Calculated properties

According to r2SCAN+D3(BJ), tetragonal Bi$_{3}$S$_{3}$Se$_{2}$ (space group I4/mmm, No. 139) (remark: doubtful: this method may have relaxed the cell to another structure than the given one) has a cell volume of 832.2 Å³, a number of atoms in the cell of 32 and a volume per atom of 26.01 Å³. According to r2SCAN, orthorhombic intermetallic Sc$_{3}$Hf$_{2}$AlRh$_{6}$ (space group Immm, No. 71) has a cell volume V of 390.4 Å³ and a number of formula units Z of 2. According to r2SCAN+D4, monoclinic SiHIF$_{2}$ (space group P2$_{1}$, No. 4) has a cell volume V of 212.6 Å³, a number of formula units Z of 2 and a volume per atom of 21.26 Å³. At the PET-OMat-S (machine-learned potential) level, hexagonal Sc$_{3}$IrCuNiAl$_{3}$ (space group P$\bar{6}$2m, No. 189) shows a unit cell volume (Z = 2) of 305.0 Å³ and a volume per atom of 16.94 Å³.